* Sc3TiAs4 in P4/mmm: r2SCAN meta-GGA unit cell volume 157.0 Å³, number of atoms in the cell 8, volume per atom 19.62 Å³
* cubic cesium tin bromide: DFT (PBEsol) unit cell volume 192.8 Å³, number of formula units Z 1